Calculated properties

r2SCAN+rVV10 with HSE06 band edges run on Cd4SSe2Te (space group I-42m, No. 121), indium atom occupying a cadmium lattice site (InCd), at the allowed chemical potentials that minimize its formation energy finished: formation energy with the Fermi level at midgap = -0.34 eV
HISS run on AlGaInN3 (space group Pmm2, No. 25) finished: theoretical electronic band gap = 3.13 eV